Calculations on Th3MnSb4N2 (P4/nmm) with r2SCAN yield a ρ_calc of 8.57 g/cm^3, a ΔE vs. competing phases of 8 meV/atom, an E_coh per atom of 5.30 eV per atom and a density of states at the Fermi level of 0.20 per eV per atom.